First-principles data

VF4 [C2/c] by r²SCAN+U+rVV10 → ΔH_f -2.93 eV/atom; vs experimental value: VF4 (P21/c): formation enthalpy = -335.4 kcal/mol, or -2.909 eV/atom (298 K)
Ca4SiP4 [P42/nmc] by r²SCAN → rms atomic displacement of calcium per Cartesian direction at 0 K 0.053 Å, rms atomic displacement of silicon per Cartesian direction at 0 K 0.048 Å, rms atomic displacement of phosphorus per Cartesian direction at 0 K 0.053 Å
YPTeSe3 [P-1] by r²SCAN+rVV10 → d_NN(P–Se) 2.17 Å, d_NN(P–Te) 2.47 Å, d_NN(Y–Se) 2.87 Å
triclinic Al5P2AsSb2 [P1] by PET-OMAD-S (machine-learned potential) → cell volume per atom 24.0 Å^3/atom